Calculated properties

## Pt$_3$Y$_4$ (space group R-3, no. 148)
r²SCAN results
formation energy: -1.17 eV per atom

## InHfS$_2$ (space group R-3m, no. 166)
WC results
remark: doubtful: it includes the strain energy of another functional's geometry
formation energy: -1.17 eV per atom

## Sc2Rh4Ag2B (space group I4/mmm)
GGA-PBEsol results
formation energy: -0.59 eV per atom

## V$_3$RhS$_6$ (space group P-1, no. 2)
r²SCAN results
formation energy: -1.04 eV per atom

## LaScNi2Sn2 (space group P-3m1)
r²SCAN results
formation energy: -0.69 eV per atom

## NpK$_5$O$_6$ (space group C2/m, no. 12)
r²SCAN results
formation energy: -2.22 eV per atom

## Sr2YScPt4Zn2 (space group C222)
r²SCAN+SOC results
formation energy: -0.91 eV per atom

## iridarsenite (IrAs$_2$) (space group P2$_1$/c, no. 14)
revPBE results
formation energy: -0.41 eV per atom